Computed values

| Crystal | Space group | System | Method | Remark | Result | measured |
|---|---|---|---|---|---|---|
| rhombohedral CoIr2Pd2 | #166 | - | r2SCAN meta-GGA | - | maximum magnetic moment on an individual atom 2.22 μB; saturation magnetization 0.00 T; magnitude of the spin polarisation P at the Fermi energy 0.0 %; energy gain of the FM state over the most stable alternative spin configuration -77 meV per magnetic atom | - |
| SiGe2N4 | P21/m | - | r2SCAN meta-GGA | - | εs 8.7 | - |
| Au2InAlSe4 | I222 | - | r2SCAN+rVV10 | - | density 7.01 g cm⁻³; energy above the lowest-energy combination of other phases 18 meV/atom; crystal binding energy relative to isolated atoms 3.64 eV atom⁻¹ | - |
| tetragonal RaBe2SeBr4 | #113 | - | r2SCAN+rVV10 | - | density 4.88 g cm⁻³; energy above the lowest-energy combination of other phases 79 meV/atom; crystal binding energy relative to isolated atoms 3.78 eV atom⁻¹ | - |
| Zn2Se7 | C2 | - | HSE06 hybrid DFT | - | calculated E_gap 1.56 eV | - |
| rhombohedral RhNi | #166 | - | DFT-LDA | - | calculated E_gap 0.00 eV | - |
| Al3NP2 | Imm2 | - | PET-OMat-S (machine-learned potential) | - | bulk modulus B 101 GPa | - |
| tetragonal TiSiC2 | #115 | (110) biaxial strain, ε = -1% | revPBE | - | calculated minimum direct band gap 0.296 eV | - |
| V2SnC MAX phase | - | - | r2SCAN meta-GGA | - | formation energy per atom -0.39 eV atom⁻¹ | - |
| monoclinic CaLu2HfO6 | #7 | - | r2SCANh | - | calculated E_gap 6.42 eV | - |
| orthorhombic Cs2PtGe | #63 | - | r2SCAN+rVV10 | - | density 4.53 g cm⁻³; crystal binding energy relative to isolated atoms 3.26 eV atom⁻¹; total DOS at the Fermi energy 0.56 per eV per atom | - |
| cubic PbF2 | - | at 5 GPa | DFT (PBEsol) | - | Poisson's ratio (Voigt–Reuss–Hill average) 0.388; longitudinal wave speed cL in a polycrystal 3.957 km/s; S-wave velocity of the polycrystalline material 1.692 km/s; Debye temperature from elastic constants 225.4 K | PbF2 (cubic, Fm-3m) at ambient pressure: Debye temperature = 219 K; PbF2 (fluorite, Fm-3m) at ambient pressure: Poisson's ratio = 0.334 (single crystal, 298 K, Hill average of single-crystal constants, resonance), longitudinal speed of sound = 3.407 km/s (298 K, Hill average of single-crystal elastic constants, resonance), transverse speed of sound = 1.7 km/s (single crystal, 298 K, Hill average of single-crystal constants, resonance) |
| monoclinic Li3InCl6 | #12 | - | r2SCAN+rVV10 | - | density 2.87 g cm⁻³; energy above the lowest-energy combination of other phases 24 meV/atom; crystal binding energy relative to isolated atoms 3.37 eV atom⁻¹ | - |
| trigonal ThPb | #149 | - | r2SCAN meta-GGA | - | density 11.83 g cm⁻³; energy above the lowest-energy combination of other phases 19 meV/atom; crystal binding energy relative to isolated atoms 4.85 eV atom⁻¹; total DOS at the Fermi energy 0.69 per eV per atom | ThPb (tetragonal, related to α-ThSi2, I41/amd): density = 12.51 g/cm³ (X-ray density, X-ray powder diffraction) |
| trigonal Lu3Zn3Ge2SbO14 | #150 | - | HSE06 hybrid DFT | - | formation energy per atom -2.25 eV atom⁻¹ | - |
| trigonal BaMg2Sb2 | #164 | (0001) biaxial strain, ε = -1.6% | DFT (PBEsol) | without LO-TO splitting | highest optical phonon frequency at Γ 239 cm-1 | - |